* Y5Sn3 in contact with Si(001): r²SCAN energy per unit interface area 0.22 J/m²
* NiAl in contact with AlGaN2(000-1): r²SCAN energy per unit interface area 1.28 J/m²
* NbIr on c-BN(001): r²SCAN energy per unit interface area 3.80 J/m²
* RhPb on 4H-SiC(000-1): r²SCAN energy per unit interface area 0.49 J/m²
* PdGe in contact with AlN(0001): r²SCAN energy per unit interface area 2.00 J/m²
* Cu2Sb in contact with 6H-SiC(0001): r²SCAN energy per unit interface area 1.69 J/m²
* TaPt2 on Ge(001): r²SCAN energy per unit interface area 1.07 J/m²
* Ru in contact with CdSe(000-1): r²SCAN energy per unit interface area 1.48 J/m²
* TiCr2 in contact with GaN(000-1): r²SCAN energy per unit interface area 0.19 J/m²
* TaSi2 in contact with 4H-SiC(0001): r²SCAN energy per unit interface area 2.59 J/m²
* PtSn2 on 3C-SiC(110): r²SCAN energy per unit interface area 1.99 J/m²
* HfPt3 on InGaAs2(001): r²SCAN energy per unit interface area 1.16 J/m²
* Sc3CoC4 on AlSb(001): r²SCAN energy per unit interface area 0.25 J/m²
* Ni3Sb in contact with 3C-SiC(001): r²SCAN energy per unit interface area 1.01 J/m²
* YAs in contact with β-Ga2O3(001): r²SCAN energy per unit interface area -1.31 J/m²
* ScNiSi in contact with diamond(001): r²SCAN energy per unit interface area 3.58 J/m²
* ScB2 in contact with AlGaAs2(001): r²SCAN energy per unit interface area 0.65 J/m²
* Ta2Co in contact with InGaP2(001): r²SCAN energy per unit interface area 0.27 J/m²
* YSi on c-BN(110): r²SCAN energy per unit interface area 2.60 J/m²
* V2C in contact with AlN(0001): r²SCAN energy per unit interface area 2.85 J/m²
* Lu on CdSe(10-10): r²SCAN energy per unit interface area -2.72 J/m²
* Er3Si5 in contact with Si(110), with Mg segregated at the interface: r²SCAN energy per unit interface area 0.49 J/m²
* TaGe2 in contact with CdS(000-1): r²SCAN energy per unit interface area 1.09 J/m²
* Ir2Si in contact with 4H-SiC(0001): r²SCAN energy per unit interface area 1.10 J/m²
* TaCr2 on Si(001): r²SCAN energy per unit interface area 0.93 J/m²
* WSi2 on CdS(10-10): r²SCAN energy per unit interface area 1.65 J/m²
* La3In in contact with diamond(111): r²SCAN energy per unit interface area 2.41 J/m²
* YB2 in contact with c-BN(001): r²SCAN energy per unit interface area 3.23 J/m²
* LaSi2 in contact with Cd2SeTe(001): r²SCAN energy per unit interface area -0.851 J/m²
* SrGe in contact with ZnO(000-1): r²SCAN energy per unit interface area -0.25 J/m²
* HfW2 in contact with GaN(10-10): r²SCAN energy per unit interface area 0.80 J/m²
* TiN in contact with Ge(110): r²SCAN energy per unit interface area 1.84 J/m²